Computed values

| Compound | Space group | Case | Functional | Remark | Result |
|---|---|---|---|---|---|
| As2GaS3Sc6 | C2/m | - | r2SCAN | - | real permittivity ε′ at 633 nm 2.9; imaginary part of the dielectric function at 633 nm 11 |
| double perovskite AlCa2O6Ta | - | - | derived from first-order quasi-harmonic phonons in HSE06 (with r²SCAN's k-mesh correction) | - | thermoelastic relaxation strength at 300 K (HSE06) 12.79 parts per thousand |
| LiV2F10·2H2O | P1 | - | r²SCAN+U+rVV10 | - | valence band edge splitting ΔEv between spin channels 2.23 eV; absolute difference between majority- and minority-spin CBM energies 0.00 eV |
| Bi10O24Se3 | C2 | Pb_Bi defect, 4c (0.24, 0.5, 0.82) | r²SCAN with HSE06 band edges | further charges may be stable | (2+/1−) CTL above the VBM 0.98 eV; (2+/1−) CTL below the CBM 2.92 eV |